crystal, space group, system, method, remark, antisite pair formation energy (nearby sites) [eV]
full-Heusler Co2FeGe, -, "Co_Fe + Fe_Co antisite pair, charge: 0", r²SCAN, -, 0.90
C14 Laves phase NbFe2, -, "Fe_Nb + Nb_Fe antisite pair, charge: 0", r²SCAN, -, 0.70
ilmenite-type CdGeO3, -, "Cd_Ge + Ge_Cd antisite pair, charge: 0", r²SCAN, -, 3.05
Nb3B4, Immm, "B and Nb on each other's sites, charge: 0", r²SCAN, "ends as another defect, in which an exchanged atom lies far from the site that it was given", 8.55
Zr4In2N, I41/amd, "In and Zr on each other's sites, charge: 0", r²SCAN, -, 2.19